First-principles data

According to r2SCAN meta-GGA, Rb2EuC2O6 (R-3m) has an energy above hull of 4 meV/atom, a cohesive energy of 5.38 eV/atom and a density of 4.24 g/cm³.

At the r²SCAN+U level, PuLa3O4Cl4 (Pmm2) shows an energy above hull of 2 meV/atom and a density of 6.19 g/cm³.

At the r²SCAN+rVV10 level, RbNaS (P4/nmm) shows an energy above hull of 0.0 meV/atom, a cohesive energy of 2.98 eV/atom and a density of 2.86 g/cm³.

According to r²SCAN+U, La3Cr2CmV2O12 (Pmm2) has an energy above hull of 44 meV/atom, a density of 7.46 g/cm³, a net moment of 0.00 μB per formula unit and a formation energy with spin-orbit coupling of -3.151 eV/atom.

According to r2SCAN meta-GGA, Cu4CaGe (F-43m) has an energy above hull of 135 meV/atom, a cohesive energy of 3.71 eV/atom and a density of 6.93 g/cm³.

At the r²SCAN+rVV10 level, TiZnCs2S4 (Fddd) shows an energy above hull of 0.0 meV/atom, a cohesive energy of 4.05 eV/atom and a density of 3.47 g/cm³.

At the r²SCAN+rVV10 level, C3H2CuN7 (P21/c) shows an energy above hull of 245 meV/atom, a cohesive energy of 4.90 eV/atom and a density of 2.59 g/cm³.

According to r2SCAN meta-GGA, GaLu5S9 (P-1) has an energy above hull of 0.0 meV/atom, a cohesive energy of 5.48 eV/atom and a density of 5.71 g/cm³.

According to r²SCAN+rVV10, NpLi2NaBr6 (R3) has an energy above hull of 45 meV/atom, a cohesive energy of 3.61 eV/atom, a density of 4.51 g/cm³ and a formation energy with spin-orbit coupling of -1.765 eV/atom.

According to r2SCAN meta-GGA, Sr3AgBiO6 (R-3c) has an energy above hull of 3 meV/atom, a cohesive energy of 4.58 eV/atom, a density of 6.57 g/cm³ and a formation energy with spin-orbit coupling of -2.036 eV/atom.

According to r²SCAN+U, Pm3FeO6 (Cmc21) (remark: 4f levels left out) has an energy above hull of 9 meV/atom, a density of 6.65 g/cm³ and a net moment without 4f moments of 5 μB per formula unit.

At the r²SCAN+U level, alpha-sodium ferrite (R-3m) shows an energy above hull of 0.0 meV/atom and a density of 4.33 g/cm³. When NaFeO2 (phase not stated) is measured, the density is 4.05 g/cm³.